Simulation summary

- MgCd2Zn2O5 in R3m: HISS theoretical VBM–CBM gap 2.62 eV
- USr6O8 in Fm-3m: r2SCAN+U elastic stiffness constant C11 152 GPa, elastic stiffness constant C12 52.0 GPa, elastic stiffness constant C44 51.9 GPa
- AlO3H3 in P212121: r2SCAN powder d_eff 0.13 pm/V, largest nonlinear optical coefficient d with fundamental and second harmonic polarised in the same direction 0.18 pm/V, nonlinear optical Miller delta δM 0.027 pm/V
- Ca2N2S in C2/c: r2SCAN elastic stiffness constant C46 -15.4 GPa
- CrOF2 in P4/mmm: r2SCAN (remark: not the ground state) calculated density 3.403 g/cm3, average nearest-neighbor distance ⟨dNN⟩ 1.841 angstrom, lattice parameter along the a axis 3.819 angstrom, cell length c 3.545 angstrom, ⟨d⟩ from the Cr site to its 6 NNs 1.864 angstrom
- Hf2ON2 in P2/c: r2SCAN 5d-projected electron count per Hf site in the occupied bands 1.9, Hf 5d-band center vs. VBM (occupied states) -3.47 eV, 2p-projected electron count per O site in the occupied bands 5.0, O 2p-band center vs. VBM (occupied states) -4.42 eV, 2p-projected electron count per N site in the occupied bands 4.2, N 2p-band center vs. VBM (occupied states) -2.19 eV
- AlSc2F9 in P-3m1, holes: HSE06 with spin–orbit coupling thermopower at 600 K for a doping level of 1e+18 cm⁻³ 860 μV K⁻¹, thermopower at 600 K for a doping level of 1e+19 cm⁻³ 662 μV K⁻¹, thermopower at 600 K for a doping level of 1e+20 cm⁻³ 463 μV K⁻¹, thermopower at 600 K for a doping level of 1e+21 cm⁻³ 264 μV K⁻¹
- RuCa3LiO6 in R-3c: r2SCAN largest atomic magnetic moment 1.54 Bohr magnetons, magnetisation μ0M 0.00 T, energy by which FM order is favored over the best competing order -38 meV per magnetic atom
- ScAg2YS4 in P2/m: r2SCAN E_hull 45 meV atom⁻¹, energy of cohesion 4.66 eV atom⁻¹, calculated density 4.84 g/cm3
- TiScAs in P4/nmm: r2SCAN+DMFT at 600 K with a fixed double counting smaller of the magnetic-ion shares of the valence and conduction band edge states in DMFT, taken as 0 when no gap exists or a wide band sets it 0.00 %
- C12H28NiP2Se4 in P21/c, at 6 GPa: rVV10 (remark: doubtful) mh* (harmonic average over directions) 7.158 m₀
- Rh6CrMg5 in Immm: r2SCAN bulk modulus 138 GPa
- AlxGa1−xN (x = 0.25)/AlxGa1−xN (x = 0.5625) on GaN(0001): HSE06 with spin–orbit coupling Ec(Al0.5625Ga0.4375N) - Ec(Al0.25Ga0.75N) 0.387 eV, theoretical energy gap of Al0.25Ga0.75N 3.683 eV, theoretical energy gap of Al0.5625Ga0.4375N 4.217 eV
- AgCuSrSb2 in I-4m2: r2SCAN+rVV10 heat of formation -0.42 eV atom⁻¹
- TmTlSe2 in R-3m, holes: HSE06 thermopower at 600 K for a doping level of 1e+18 cm⁻³ 426 μV K⁻¹, thermopower at 600 K for a doping level of 1e+19 cm⁻³ 235 μV K⁻¹, thermopower at 600 K for a doping level of 1e+20 cm⁻³ 85 μV K⁻¹
- SrB6 in Pm-3m: r2SCAN root-mean-square displacement of Sr along one axis at 0 K 0.040 angstrom, root-mean-square displacement of B along one axis at 0 K 0.053 angstrom
- Ti5HfN4 in C2/m: r2SCAN CIELAB lightness L* 78, a* value 1, CIELAB b* 4, C* 4
- Nb2Ti3Zr2 in C2/m: r2SCAN net magnetization 0.21 μ_B/atom
- PaH3F9 in Cc: r2SCAN+rVV10 fully spin-polarised energy range at the top of the valence band 0.03 eV, width of the fully spin-polarized energy window above the CBM 2.71 eV
- SrBi6O4(PO4)4 in P-1: r2SCAN bulk modulus 68 GPa
- Na(H2SeO3)(HSeO3) in Pc: r2SCAN E_hull 51 meV atom⁻¹, energy of cohesion 3.55 eV atom⁻¹, calculated density 3.09 g/cm3; vs experiment: Na(H2SeO3)(HSeO3) (P21/c): density 3.2 g/cm³ (298 K, directly measured density)
- Sc5MgBi3 in P63/mcm: r2SCAN first-neighbor distance r(Sc–Mg) 2.97 angstrom, first-neighbor distance r(Sc–Bi) 3.03 angstrom, nearest-neighbour spacing d(Sc–Sc) 3.07 angstrom
- Bi2O5B in Cmc21: r2SCAN unscreened Drude ħω_p 2.19 eV, smallest principal value of unscreened ħω_p 1.18 eV, lowest plasmon energy 10.89 eV, solar absorptance at zero transmittance 77 %, visible light transmittance of a 10 nm film 82 %, bandwidth of hyperbolic dispersion 0.46 eV
- PbCu2Te2O6Cl2 in P21: r2SCAN density of states effective mass for electrons 5.5 m₀, effective conduction band density of states (300 K) 3.2e+20 per cm³, energy separation to the next conduction band of the same spin 0.00 eV, effective mass of a hole (m*h) 32 m₀, valence-band density-of-states effective mass 11 m₀, effective DOS Nv (T = 300 K) 9.5e+20 per cm³